Simulation summary

With PBEsol+DMFT, we obtain for Ti4C3As (space group R-3m) a long-time d-shell moment in the paramagnet (maximum over sites) of 0.055 μB, a maximum equal-time d-shell moment of 1.536 μB and an effective mass enhancement of 1.081.